At the r2SCAN level, BiInV2O8 [P-3m1] shows an electron mass (in the ab plane) of 1.5 m_e.
According to r²SCAN+U, Cr2P5O15 [P2/c, no. 13] has an electron mass (at 27° from [101]) of 6.0 m_e and an electron mass (along b) of 7.5 m_e.
At the r²SCAN+rVV10 level, C15H13NO3 [P-1] shows an electron mass (at 19° from the normal to the ab plane) of 2.0 m_e, an electron mass (at 15° from b) of 3.9 m_e and an electron mass (at 29° from a) of 23 m_e.
According to r2SCAN, Ra2PdO3 [Immm, no. 71] has an electron mass (along b) of 0.17 m_e, an electron mass (along c) of 1.1 m_e and an electron mass (along a) of 6.7 m_e.
According to r²SCAN+rVV10, Tm(OH)2Cl [P21/m, no. 11] has an electron mass (along b) of 0.80 m_e, an electron mass (at 8° from [101]) of 0.85 m_e and an electron mass (at 12° from [10−1]) of 1.9 m_e.
According to r2SCAN, NiAs-type MnSe has an electron mass (in the ab plane) of 0.65 m_e and an electron mass (along c) of 4.1 m_e.
According to r²SCAN+rVV10, C12H10Ho2O16 [P-1, no. 2] has an electron mass (at 7° from [10−1]) of 3.0 m_e, an electron mass (at 18° from [101]) of 8.5 m_e and an electron mass (at 7° from the normal to the ac plane) of 21 m_e.
At the r²SCAN+rVV10 level, TlPO2F2 [Cmcm, no. 63] shows an electron mass (along c) of 0.44 m_e, an electron mass (along a) of 0.72 m_e and an electron mass (along b) of 1.0 m_e.
At the r2SCAN level, CsNaRu2O8 [C2/m] shows an electron mass (at 14° from the normal to the bc plane) of 7.8 m_e, an electron mass (along b) of 9.7 m_e and an electron mass (at 14° from c) of 16 m_e.
According to r2SCAN, Rb2Li14Sn3O14 [Immm, no. 71] has an electron mass (along a) of 0.49 m_e, an electron mass (along c) of 0.55 m_e and an electron mass (along b) of 0.58 m_e.
At the r2SCAN level, SrBe3O4 [P-62c, no. 190] shows an electron mass (in the ab plane) of 0.48 m_e and an electron mass (along c) of 0.61 m_e.
According to r2SCAN, LuBiO3 [C2/c, no. 15] has an electron mass (at 8° from [10−1]) of 0.45 m_e, an electron mass (along b) of 0.71 m_e and an electron mass (at 7° from [101]) of 0.93 m_e.
According to r²SCAN+rVV10, La7Br12Cl [R-3, no. 148] has an electron mass (in the ab plane) of 5.8 m_e and an electron mass (along c) of 0.63 m_e.
According to r²SCAN+rVV10, LiCdScBr6 [P-31c, no. 163] has an electron mass (in the ab plane) of 3.2 m_e.
According to r²SCAN+rVV10, C11H21AlO6 [P-1, no. 2] has an electron mass (at 30° from the normal to the bc plane) of 9.9 m_e and an electron mass (at 19° from c) of 15 m_e.
According to r²SCAN+rVV10, NaLiReBr6 [P-31c, no. 163] has an electron mass (in the ab plane) of 5.8 m_e and an electron mass (along c) of 12 m_e.
At the r2SCAN level, Y2ZrS5 [Pnma] shows an electron mass (along b) of 0.53 m_e, an electron mass (along c) of 1.0 m_e and an electron mass (along a) of 1.5 m_e.
According to r²SCAN+rVV10, K2BiScTe4 [P2/m, no. 10] has an electron mass (along b) of 0.36 m_e, an electron mass (along [101]) of 1.5 m_e and an electron mass (at 7° from [10−1]) of 24 m_e.
According to r²SCAN+rVV10, Y2Br2Cl [C2/m, no. 12] has an electron mass (along b) of 0.94 m_e, an electron mass (along c) of 1.8 m_e and an electron mass (normal to the bc plane) of 10 m_e.
At the r²SCAN+U level, AgCoF4 [Cmmm, no. 65] shows an electron mass (along a) of 2.1 m_e and an electron mass (along c) of 16 m_e.
According to r²SCAN+rVV10, La3BiTe6 [Cmc21] has an electron mass (along a) of 0.40 m_e, an electron mass (along b) of 0.52 m_e and an electron mass (along c) of 1.0 m_e.
At the r²SCAN+rVV10 level, Rb2YbI4 [I4/mmm, no. 139] shows an electron mass (in the ab plane) of 0.32 m_e and an electron mass (along c) of 13 m_e.
At the r²SCAN+rVV10 level, (H3O)Al(H5O2)F5·2H2O [Pc, no. 7] shows an electron mass (at 3° from c) of 0.53 m_e, an electron mass (along b) of 0.54 m_e and an electron mass (at 3° from the normal to the bc plane) of 0.55 m_e.
According to r²SCAN+U, CdMn2O4 [I41/amd, no. 141] has an electron mass (in the ab plane) of 0.88 m_e and an electron mass (along c) of 2.7 m_e.